Br6 H1 Os1 (C2/m) by HSE06+D3(BJ) => net moment m per formula unit 0.00 μ_B
Cr2 I2 O1 Te1 (Pmm2) by HSE06 hybrid DFT (remark: another spin order may be lower) => net moment m per formula unit 6.25 μ_B
L10 CrPt by r2SCAN meta-GGA => net moment m per formula unit 0.00 μ_B
La2 Ni1 O6 Os1 (R-3) by r2SCAN+U => net moment m per formula unit 0.00 μ_B